Simulation summary

Within r2SCAN with HSE06 band edges, an In self-interstitial (In_{i}) in In2Ti2O7 [C2/m] (in the growth that favours it most) is found to have a formation energy with the Fermi level at midgap of 0.36 eV. Experiment gives NiSi (Pnma) a band gap of 0 eV (metallic, no gap). Within r²SCAN, MnP-type nickel monosilicide is found to have a calculated E_gap of 0.00 eV. Within r2SCAN+rVV10 with HSE06 band edges, Rb2Se2 [P-62m] (remark: only lower bounds) is found to have a p-type pinning energy E_pin(p) − E_VBM of -0.24 eV. Within HSE06, ZrPt2Zn [P4/mmm] is found to have a volume per atom of 16.3 Å³/atom. Within r²SCAN, half-Heusler lithium zinc antimonide is found to have a powder SHG coefficient of 186 pm/V, a largest nonlinear optical coefficient d with fundamental and second harmonic polarised in the same direction of 254 pm/V, a real part of the refractive index of 3.529 and a Miller's delta of 0.124 pm/V. A (100) slab of ullmannite-type BiIrSe was studied in r²SCAN, where its surface energy per unit area equals 0.97 J/m^2. barium calcium tungstate (Ba2CaWO6) [I4/m] was studied in r²SCAN, where its electronic contribution to the dielectric constant equals 4.18, its ionic part of the relative permittivity equals 21.8, its real part of the refractive index equals 2.04, its Δn equals 0.009, its sub-bandgap reflectance equals 0.118 and its electronic contribution to the polarizability equals 18.2 Å³ per formula unit. K3Na6As2P [Immm] (-3% biaxial strain in the (010) plane) was studied in PBEsol, where its frequency of the lowest Γ-point optical mode (negative values denote imaginary frequencies) equals 65.62 cm-1.